Crystal & Theory & Remark & Calculated E$_g$ of the dielectric [eV] \\
\hline
a-Ta$_{0.8}$Hf$_{0.2}$O$_{2.4}$/4H-SiC insulator-semiconductor interface & dielectric-dependent PBE0 & a learned potential made the glass & 5.756 \\
a-Mg$_2$Ta$_2$O$_7$/1L WS$_2$ insulator-semiconductor interface & dielectric-dependent PBE0 & a learned potential made the glass; this method failed its lab check & 6.292 \\
amorphous Hf0.9Zn0.1O1.16N0.5 on 4H-SiC & dielectric-dependent PBE0 & a learned potential made the glass & 4.311 \\
a-Ga$_2$Zr$_2$O$_7$/InGaAs$_2$ insulator-semiconductor interface & dielectric-dependent PBE0 & a learned potential made the glass; this method failed its lab check & 5.648 \\
a-Ta$_{0.9}$Al$_{0.1}$O$_{2.06}$N$_{0.23}$/GaN insulator-semiconductor interface & dielectric-dependent PBE0 & a learned potential made the glass & 4.963 \\
amorphous Nb0.9Sc0.1O2.4 on GaN & dielectric-dependent PBE0 & a learned potential made the glass & 5.427 \\
amorphous Sc0.6Ca0.4O1.3 on GaN & dielectric-dependent PBE0 & a learned potential made the glass & 5.654 \\
a-Sr$_{0.8}$Hf$_{0.2}$O$_{0.73}$N$_{0.31}$/SiGe insulator-semiconductor interface & dielectric-dependent PBE0 & a learned potential made the glass; this method failed its lab check & 2.821 \\
a-Mg$_{0.6}$Ta$_{0.4}$O$_{1.6}$/GaN insulator-semiconductor interface & dielectric-dependent PBE0 & a learned potential made the glass & 6.569 \\
a-Ga$_{0.7}$Al$_{0.3}$O$_{0.91}$N$_{0.39}$/GaN insulator-semiconductor interface & dielectric-dependent PBE0 & a learned potential made the glass & 4.031 \\
amorphous Hf0.9Sc0.1O1.95 on monolayer MoS2 & dielectric-dependent PBE0 & a learned potential made the glass; this method failed its lab check & 6.061 \\